Calculated properties

Within r²SCAN+rVV10, GeAs2Te4 in R-3m, #166 (ε_biax = +1.2% in the (0001) plane) is found to have a lowest optical phonon at the zone centre (negative if imaginary) of -76.87 cm⁻¹.

Cmc21 Si2N2O(110) on P63/mmc Ru(0001) was studied in r²SCAN+rVV10 (remark: this method missed its lab check), where its electronic permittivity of the film along the normal equals 3.20.

A neutral Mo vacancy in Ta2MoN3 in P-6m2 (24-atom cell, from the pure elements) was studied in DFT-LDA (remark: doubtful: it includes the strain energy of another functional's geometry), where its defect formation energy equals 1.49 eV.

Within r²SCAN+rVV10, Au(111) on YAlO3(010) (orthorhombic perovskite structure) is found to have a spacing of 1.80 Å.

Antisite Cu on the Li sublattice (CuLi) in NaLi2CuBr4 in I-42m, #121 (Δμ from equilibrium with the host's decomposition products) was studied in r²SCAN+rVV10 with HSE06 band edges, where its formation energy with Fermi level at valence band top (charge +1) equals -0.74 eV and its formation energy with Fermi level at valence band top (charge 0) equals 0.11 eV.

RuCo2NiSi2 in P3m1, #156 was studied in PET-OMat-S (machine-learned potential), where its energy of formation equals -0.38 eV per atom.

Rb2NaHfOF5 in I4mm, #107 was studied in HSE06 hybrid DFT, where its calculated band gap equals 6.62 eV.

Within r²SCAN+rVV10, BaAu3As3 in Pm-3n is found to have a states at the Fermi level of 0.31 per eV per atom.

LaCuPb in P6_3mc, #186 (constrained to the LaAgPb lattice) was studied in PET-OMAD-S (machine-learned potential), where its lowest optical phonon at the zone centre (negative if imaginary) equals 59.75 cm⁻¹.

Within r2SCAN meta-GGA, Mo3Zn2N in P4_132, #213 is found to have a mean linear thermal expansion (1000 K) of 10.0 ppm/K and a mean linear thermal expansion (1300 K) of 10.1 ppm/K.

Within r2SCAN meta-GGA, KV2NSe2 in P4/mmm is found to have a density of 4.51 g/cm³, an energy above competing phases of 42 meV/atom, a cohesive energy of 4.55 eV/atom and a states at Fermi level of 0.36 per eV per atom.

Within DD-r²SCANH with spin-orbit coupling, Zn3AsI3 in Pmm2, #25 is found to have an excess of the least direct gap over the band gap by DD-r2SCANH of 0.00 eV.

Within r2SCAN meta-GGA, monoclinic silicon diphosphate (at T = 600 K) is found to have a lattice thermal conductivity within one 100 nm grain (a) of 5.1 W/(m K), a lattice thermal conductivity within one 100 nm grain (b) of 3.4 W/(m K) and a lattice thermal conductivity within one 100 nm grain (c) of 4.6 W/(m K).

Within r²SCAN + spin-orbit coupling, mobile electrons in BiSbTe in Pnma, #62 (remark: The undoped crystal's own electrons and holes change the coefficient by 10 μV/K or more up to 10²⁰ per cm³ at 300 K, up to 10²⁰ at 600 K and up to 10²⁰ at 900 K, and the second set's often at heavier doping and lower temperature too. Those values hang on the overlap, and on giving electrons and holes the same relaxation time. r2SCAN can close a real gap. HSE06 gives these bands no gap) is found to have a highest power factor over relaxation time (300 K) of 11 ×10¹⁰ W/(m K² s), a highest power factor over relaxation time (600 K) of 35 ×10¹⁰ W/(m K² s) and a highest power factor over relaxation time (900 K) of 56 ×10¹⁰ W/(m K² s).

Within r2SCAN meta-GGA, IrZn2Al in I4/mmm, #139 is found to have a plasma frequency of 6.00 eV, a rms Fermi velocity of 9.22 ×10⁵ m/s, a resistivity times mean free path of 12.8 ×10⁻¹⁶ Ω m², a lowest plasma frequency of 4.47 eV, a highest plasma frequency of 6.63 eV and a resistivity times mean free path along best axis of 10.9 ×10⁻¹⁶ Ω m².

LaAg3 in Cmcm, #63 was studied in r2SCAN meta-GGA, where its width of hyperbolic range equals 0.00 eV and its mean interband ε2 from 800 to 2500 nm equals 38.